DFT results

LiMg3GaO5 (space group C2/m)
functional: the Bethe-Salpeter equation (on r2SCAN's bands)
BSE-calculated electron–hole binding energy of the lowest-lying spin-singlet exciton: 0.520 eV